NaNdS$_{2}$ in R$\bar{3}$m, at 600 K by DFT-r2SCAN → lattice thermal conductivity (a) 1.9 W/(m K), lattice thermal conductivity (b) 1.9 W/(m K), lattice thermal conductivity (c) 0.87 W/(m K)
ScIr$_{4}$ZnGa$_{2}$ in P4/mmm by DFT-r2SCAN → volume 14.3 Å³/atom
V$_{2}$O$_{2}$(OH)$_{3}$ in Cm by r²SCAN+U+rVV10 → electron mass within layers 5.4 m_e, electron density of states mass 11 m_e, effective density of conduction states at 300 K 9e+20 per cm³, distance to the next conduction band of its spin 0.12 eV, hole mass 6.7 m_e, hole mass within layers 8.8 m_e
SiS$_{2}$ in Fdd2 by Meep, on r²SCAN with the gap of HSE06 → efficiency of a flat lens's zone at 633 nm 41.9 %
ScF$_{3}$ in P6/mmm, mobile electrons by r²SCAN + spin-orbit coupling → highest power factor over relaxation time (300 K) 20 ×10¹⁰ W/(m K² s), highest power factor over relaxation time (600 K) 41 ×10¹⁰ W/(m K² s), highest power factor over relaxation time (900 K) 54 ×10¹⁰ W/(m K² s)
PrAg2In in #225 by DFT-r2SCAN (remark: 4f levels left out) → calculated band gap 0.00 eV [expt.: band gap = 0 eV (Heusler, a metal, no gap)]
Ho2O2(SO4) in C2/c by r²SCAN+rVV10 → density 7.43 g/cm³, energy above competing phases -77 meV/atom
Ca3Ti5O12 in C2/c by r²SCAN+U → bulk over shear modulus 2.06, longitudinal sound speed 7.42 km/s, transverse sound speed 4.03 km/s, mean sound speed 4.49 km/s, Debye temperature 577 K, minimum lattice thermal conductivity 1.6 W/(m K)
CdSiAsP in Cc, at 600 K by DFT-r2SCAN → median free path (heat carriers) 170 nm, median speed (heat carriers) 2.6 km/s, median lifetime (heat carriers) 61 ps
Lu$_{6}$WO$_{12}$ in R$\bar{3}$, at 600 K by DFT-r2SCAN → median free path (heat carriers) 20 nm, median speed (heat carriers) 2.5 km/s, median lifetime (heat carriers) 6.5 ps
MgInGaO$_{4}$ in R3m by DFT-r2SCAN → formation energy -2.25 eV/atom
La3RuAu2 in Cmmm by DFT-r2SCAN → plasma frequency 3.74 eV, rms Fermi velocity 4.58 ×10⁵ m/s, resistivity times mean free path 17.0 ×10⁻¹⁶ Ω m², lowest plasma frequency 3.52 eV, highest plasma frequency 3.90 eV, resistivity times mean free path along best axis 16.3 ×10⁻¹⁶ Ω m²
NaAg$_{4}$Cl$_{5}$ in I4/mmm, -0.75% uniaxial strain along [001] by DFT-HSE06 → calculated smallest direct gap 3.922 eV, energy relative to the unstrained cell 0.129 meV/atom, uniaxial stress, positive in tension -0.250 GPa
gallium-germanium-tellurium glass (9 at.% Ga, 7 at.% Ge and 84 at.% Te) by r²SCAN+rVV10 (remark: a learned potential made the glass) → harmonic heat capacity (500 K) 0.208 J/(g K), harmonic heat capacity (600 K) 0.209 J/(g K)
HfO$_{2}$(110) (Fm$\bar{3}$m) grown on Ba$_{3}$As$_{14}$(010) (P2$_{1}$/c) by r²SCAN+rVV10 → work of separation 0.61 J/m², shortest distance across 2.54 Å, interface dipole -1.48 eV
Ti2NbFe in P4/mmm by DFT-r2SCAN → nearest neighbours (Ti–Fe) 2.56 Å, nearest neighbours (Ti–Nb) 2.90 Å
Zr-Ti-La-O glass (cation ratio Zr:Ti:La = 50:39:11) by r²SCAN+rVV10 (remark: a learned potential made the glass; this method failed its lab check; its conductivities tend to be low) → Allen-Feldman thermal conductivity at 300 K 0.989 W/(m K), thermal diffusivity at 300 K 0.396 mm²/s
cassiterite (SnO$_{2}$), +0.8% uniaxial strain along [110] by HISS → lowest optical phonon at the zone centre (negative if imaginary) 143.6 cm⁻¹
La$_{5}$MnOs$_{3}$O$_{16}$ in P$\bar{1}$, (010) surface plane, O-terminated, with O, O, La, LaOs, La, O, O, 2 O, O, 2 O and Os beneath, from the bulk band edges by DFT-HSE06 → surface electron affinity 2.85 eV
BaAu2SnSeS3 in P1 by r²SCAN + spin-orbit coupling (remark: The undoped crystal's own electrons and holes change the coefficient by 10 μV/K or more up to 10¹⁸ per cm³ at 900 K, and the second set's often at heavier doping and lower temperature too. Those values hang on the gap, and on giving electrons and holes the same relaxation time. r2SCAN usually makes a gap too narrow. HSE06 gives these bands a gap of 1.42 eV) → undoped Seebeck coefficient (600 K) -115 μV/K, undoped Seebeck coefficient (900 K) 8 μV/K
Ca2Pd4AgSb3 in P-4m2 by DFT-r2SCAN → mean Bader basin volume (Ca) 15.0 Å³, mean Bader basin volume (Pd) 22.5 Å³, mean Bader basin volume (Ag) 20.4 Å³, mean Bader basin volume (Sb) 26.0 Å³
LaCuMgTe3 in P21/m by DFT-HSE06 → calculated least direct gap 1.13 eV, calculated band gap with spin-orbit coupling 0.83 eV, calculated least direct gap with spin-orbit coupling 1.08 eV
Li$_{2}$PuZr$_{2}$Se$_{6}$ in C2/m by DFT-r2SCAN → formation energy -1.62 eV/atom
MgHgSe$_{2}$ in Pmn2$_{1}$ by AMSET without the carriers' screening of phonons (r²SCAN's bands fitted to HSE06's, with spin-orbit coupling) → share of polar phonons in the pure crystal's scattering of holes at 600 K 95 %, ratio of the best axis's peak power factor with holes at 600 K by AMSET to the worst axis's at that doping 11.6, peak power factor with holes at 600 K by AMSET along the best axis 9.8 μW/(cm K²), conductivity with 10¹⁹ holes per cm³ at 600 K by AMSET 12 S/cm, mobility with 10¹⁹ holes per cm³ at 600 K by AMSET 8 cm²/(V s)